First-principles data

compound, symmetry, method, volume-normalized absorption cross section of a small nanosphere in water (400–700 nm) [μm²/μm³], volume-normalized absorption cross section of a small nanosphere in water (700–1350 nm) [μm²/μm³]
Mo₂Rh₉V, P4/mmm, DFT (r2SCAN), 5.8, 2.0